DFT results

compound; symmetry; case; functional; result
Zn3MoN4; Pmn21; -; r²SCAN; "rms displacement of N along the a axis at 298 K 0.074 Å; rms displacement u_rms of N along [010] at T = 298 K 0.074 Å; r.m.s. amplitude of thermal vibration of N along the c-axis at T = 298 K 0.075 Å"
YScO2S; P4mm, No. 99; electrons; r2SCAN + SOC; "Seebeck coefficient at 300 K and a carrier concentration of 1e+18 cm⁻³ -540 μV/K; Seebeck coefficient at 300 K and a carrier concentration of 1e+19 cm⁻³ -344 μV/K; Seebeck coefficient at 300 K and a carrier concentration of 1e+20 cm⁻³ -161 μV/K; Seebeck coefficient at 300 K and a carrier concentration of 1e+21 cm⁻³ -54 μV/K"
NiRh5Pt4; P4/mmm; -; r²SCAN; "reflectivity for light of wavelength 450 nm 75 %; reflectivity for light of wavelength 550 nm 77 %; reflectivity for light of wavelength 633 nm 80 %; reflectivity for light of wavelength 650 nm 80 %"
KLu5Se8; C2/m; -; r2SCAN+rVV10; "closest Lu–Se contact distance 2.73 Å; closest K–Se contact distance 3.60 Å"